Simulation summary

r2SCAN predicts that CuNbO$_3$ (space group C2/c) has a unit cell volume (Z = 16) of 1152 Å³.
r2SCAN predicts that wolframite-type InVO4 (space group P2/c) has a unit cell volume (Z = 2) of 131.8 Å³.
r2SCAN+rVV10 predicts that Ni$_2$MoS$_5$ (space group Pm) has a cell volume of 605.8 Å³ and a number of atoms in the cell of 32.
HSE06 gives SrAuZn (space group Pnma) a volume of the unit cell (Z = 4) of 292.5 Å³.
r2SCAN+rVV10 gives Mg$_4$ZnO$_4$(OH)$_2$ (space group P$\bar{3}$m1) a conventional cell volume (Z = 1) of 114.4 Å³ and a volume per atom of 8.800 Å³.
r2SCAN predicts that Ca$_3$InO (space group Pm$\bar{3}$m) has a cell volume (Z = 1) of 115.6 Å³.
PBEsol gives Pb$_4$Zr$_3$O$_{10}$ (space group I4/mmm) a cell volume of 500.8 Å³ and a number of atoms in the cell of 34.
r2SCAN+U predicts that Nb2VO6 (space group Pbcn) has a conventional cell volume of 415.1 Å³ and a number of formula units Z of 4.
r2SCAN predicts that Na2LiNbS4 (space group P-42m) has a volume of the conventional unit cell (8 atoms) of 288.4 Å³.
PBE gives SnSiGe$_2$ (space group P3m1) a cell volume V of 207.2 Å³, a number of formula units Z of 2 and a volume per atom of 25.90 Å³.
r2SCAN predicts that Mn$_2$CuGa (space group P4/mmm) has a unit-cell volume (4 atoms) of 55.12 Å³.
MACE-MPA-0 (machine-learned potential) predicts that ordered In$_{0.5}$Ga$_{0.5}$N (space group P$\bar{3}$m1) has a unit cell volume of 136.3 Å³ and a number of atoms in the cell of 12.
SevenNet-0 (machine-learned potential) gives SrPd$_2$SiSb (space group I4mm) a conventional cell volume of 214.2 Å³ and a number of atoms in the cell of 10.
PBEsol predicts that ScS (scandium monosulfide) (space group P$\bar{6}$m2) has a cell volume V of 34.97 Å³ and a number of atoms in the cell of 2.
r2SCAN+rVV10 predicts that ZrCu (space group Cm) has a volume of the unit cell (Z = 8) of 274.7 Å³ and a volume per atom of 17.17 Å³.
rev-vdW-DF2 gives SnPbAuI$_7$ (space group P1) a volume of the unit cell (10 atoms) of 397.2 Å³ and a volume per atom of 39.72 Å³.
PBEsol gives Cs$_2$K$_2$Cd$_4$AsP$_3$ (space group Cm) a cell volume (24 atoms) of 716.9 Å³.
r2SCAN+D3(BJ) gives Mo$_3$Se$_4$Te$_2$ (space group P$\bar{6}$m2) a cell volume of 204.1 Å³ and a number of atoms in the cell of 9.
HSE06 gives Pt$_2$CuZn (space group Fm$\bar{3}$m) a unit cell volume of 220.8 Å³ and a number of atoms in the cell of 16.
r2SCAN gives Fe2Co3Al (space group Cmmm) a cell volume of 136.7 Å³ and a number of formula units Z of 2.
r2SCAN+rVV10 gives Ga$_3$Se$_2$S (space group Cmcm) a cell volume V (Z = 8) of 1133 Å³.
r2SCAN gives Zr$_3$O$_3$N$_2$ (space group Cc) a unit-cell volume (32 atoms) of 462.7 Å³ and a volume per atom of 14.46 Å³.
r2SCAN predicts that LiMg$_2$TcN$_4$ (space group Cmc2$_1$) has a unit cell volume (Z = 4) of 397.1 Å³.
r2SCAN+rVV10 predicts that InPF6 (space group R-3) has a cell volume (hexagonal axes, Z = 3) of 330.2 Å³ and a volume per atom of 13.76 Å³.
r2SCAN gives Ta$_4$RhPt$_7$ (space group C2) a unit cell volume (Z = 2) of 376.8 Å³ and a volume per atom of 15.70 Å³.
PBEsol gives SnSi$_4$Ge$_5$ (space group Imm2) a cell volume of 451.9 Å³ and a number of formula units Z of 2.
r2SCANh gives Cu$_{24}$As$_7$S$_{32}$At (space group P$\bar{4}$2m) a conventional cell volume (64 atoms) of 1178 Å³.
r2SCAN+rVV10 gives AlI$_3$ (aluminum iodide) (space group P2$_1$/c) a conventional cell volume of 655.2 Å³ and a number of atoms in the cell of 16.
HSEsol predicts that LiClO$_4$ (lithium perchlorate) (space group Pnma) has a cell volume V of 281.0 Å³ and a number of formula units Z of 4.
r2SCAN predicts that ordered MgSe$_{0.5}$Te$_{0.5}$ (space group P3m1) has a volume of the conventional unit cell (4 atoms) of 119.2 Å³ and a volume per atom of 29.79 Å³.
vdW-DF-cx gives Au$_2$AgSn (space group P$\bar{6}$m2) a cell volume (4 atoms) of 85.20 Å³.
r2SCAN+D4 predicts that Lu2O3 (space group Ia-3) has a cell volume of 1105 Å³ and a number of formula units Z of 16.